Calculated properties

Within r²SCAN+rVV10, cubic AgIn31P32 in #215 is found to have a net moment of 0.00 μB per formula unit. Within r²SCAN+rVV10, monoclinic YCF7 in #14 is found to have a net moment of 0.00 μB per formula unit. Within r²SCAN+U, triclinic Fe4O5F in #1 is found to have a net moment of 1.0 μB per formula unit. Within r²SCAN+rVV10, hexagonal Th2ReAl3 in #194 is found to have a net moment of 0.00 μB per formula unit.